Crystal & Symmetry & Case & Functional & Result \\
\hline
RbSbSe2 & P2_1/c & - & r²SCAN+rVV10 & density 4.62 g/cm³; energy above competing phases 22 meV/atom; cohesive energy 3.05 eV/atom \\
Mg7Ni3O9 & P2/m & - & DFT-r2SCAN & volume 9.4 Å³/atom \\
Pd2In3Pb & Pmma & - & a learned potential, quasi-harmonic to first order, on a structure that the potential relaxed and DFT didn't & thermal expansion along c at 300 K by a learned potential 14.6 10⁻⁶/K \\
SbAsO4 & Pnma & - & r²SCAN, of the electrons alone, at long wavelengths & refractive index 1.912; birefringence 0.213 \\
CdMgCl4 & C2/m & sheet, 5 layers & r²SCAN+D3(BJ)-ATM & cleavage energy 0.16 J/m2 \\
BaCd & Pm-3m & - & DFT-r2SCAN & phonon-limited resistivity at 300 K along the best direction in r2SCAN 26.56 μΩ cm; ratio of the highest to the lowest resistivity by direction in r2SCAN 1; phonon-limited resistivity at 77 K by Ziman's formula in r2SCAN 6.20 μΩ cm; rise of the phonon-limited resistivity with temperature at 300 K in r2SCAN 0.338 % per K; Drude lifetime of the electrons at 300 K in r2SCAN 8.7 fs; plasma energy in r2SCAN 4.60 eV \\
Li3Ti4O9 & Cm & - & DFT-r2SCAN & density 3.68 g/cm³; energy above competing phases 20 meV/atom; cohesive energy 6.09 eV/atom; states at Fermi level 0.22 per eV per atom \\
tantalum diboride & - & (11-20) surface slab, thickness ≈ 9 Å, Mo substituted for the outermost Ta & PW91 & density of states within about 0.2 eV of the Fermi level 0.461 states/eV per atom \\
K2PdAs2 & Cmcm & - & DFT-PBE & density 3.80 g/cm³; energy above competing phases -98 meV/atom; cohesive energy 2.80 eV/atom \\
NaSrFe2O6 & Fm-3m & transition: Curie & PBE force theorem & Curie-Weiss temperature by the force theorem 508 K; magnon bandwidth by the force theorem 148 meV; spin-wave stiffness by the force theorem 236 meV Å² \\
rock salt barium telluride & - & pressurized to 2 GPa & HSE06@PBE & calculated smallest direct gap 2.433 eV \\
CaRu2Si2 & I4/mmm & - & DFT-r2SCAN & energy of formation -0.78 eV/atom \\